{"compound": "stannite Cu₂CdSnSe₄", "method": "revPBE", "unit cell volume [Å³]": 417.9, "number of formula units Z": 2}
{"compound": "Nb-Cu compound NbCu₃", "space_group": "Pm-3m", "method": "SevenNet-0 (machine-learned potential)", "unit cell volume [Å³]": 53.95, "number of formula units Z": 1}
{"compound": "Li₁₁Zr₂₄N₃₆ (lithium zirconium nitride)", "space_group": "Pmmm", "method": "r2SCAN", "unit cell volume [Å³]": 844.2, "number of atoms in the cell": 71, "volume per atom [Å³]": 11.89}
{"compound": "FeAlTiO₅ (iron aluminum titanium oxide)", "space_group": "Cmc2₁", "method": "r2SCAN+U", "unit cell volume [Å³]": 345.9, "number of atoms in the cell": 32}
{"compound": "NiPtAl2", "space_group": "P4/mmm", "method": "PET-OMat-S (machine-learned potential)", "unit cell volume [Å³]": 54.01, "number of atoms in the cell": 4, "volume per atom [Å³]": 13.50}
{"compound": "Sc3Co3SnSi2", "space_group": "P-62m", "method": "r2SCAN", "unit cell volume [Å³]": 144.3, "number of atoms in the cell": 9, "volume per atom [Å³]": 16.03}
{"compound": "FeCo3Ni12", "space_group": "Amm2", "method": "r2SCAN", "unit cell volume (32 atoms) [Å³]": 340.9}
{"compound": "TeMoO₆", "space_group": "P4/mbm", "method": "PBEsol", "unit cell volume (16 atoms) [Å³]": 208.2}
{"compound": "PdBi", "space_group": "P63/mmc", "method": "r2SCAN", "unit cell volume (Z = 2) [Å³]": 90.48}
{"compound": "zinc-blende ZnSe", "method": "HSE06", "unit cell volume [Å³]": 185.3, "number of atoms in the cell": 8}
{"compound": "Bi₄UNb₁₀TcO₃₆", "space_group": "P-1", "method": "r2SCAN", "unit cell volume [Å³]": 683.3, "number of atoms in the cell": 52, "volume per atom [Å³]": 13.14}
{"compound": "layered LiTiO₂", "space_group": "R-3m", "method": "PET-MAD-S 1.6 (machine-learned potential)", "unit cell volume (hexagonal axes) [Å³]": 107.6, "number of formula units Z": 3}